DFT (r2SCAN) gives orthorhombic ordered In0.5Ga0.5S0.5Se0.5 in Pmn21 (-2% equibiaxial strain in (001)) a longest S bond length in the first coordination shell of 2.563 Å and a strain component in the direction normal to (001) of 0.658 %.

DFT (r2SCAN) gives Hg2Zn2STe3 in Pm (at 4 GPa) a longest S bond length in the first coordination shell of 2.510 Å and a volume change of -7.221 %.